DFT results

According to optB86b-vdW, TlF-I in P4/nmm has a cell volume (Z = 2) of 89.40 Å³.
According to r2SCAN meta-GGA, tetragonal CoFeZr4 in I422 has a cell volume (12 atoms) of 222.0 Å³.
According to r2SCAN+rVV10, monoclinic VNaCs2O4 in P21/m has a cell volume (Z = 2) of 301.8 Å³.
According to r2SCAN meta-GGA, tetragonal InPdCa2 in P4/mmm has a cell volume of 99.20 Å³ and a number of atoms in the cell of 4.
According to DFT (PBEsol), hexagonal AuCaSb in P63mc has a cell volume of 142.3 Å³, a number of atoms in the cell of 6 and a volume per atom of 23.72 Å³.
At the HSEsol level, orthorhombic GaNb in Cmcm shows a cell volume (8 atoms) of 128.2 Å³.
According to HISS, V5Cu in Cmmm has a cell volume of 153.5 Å³ and a number of atoms in the cell of 12.
At the r2SCAN meta-GGA level, cubic CrNb in Pm-3m shows a cell volume (2 atoms) of 29.96 Å³.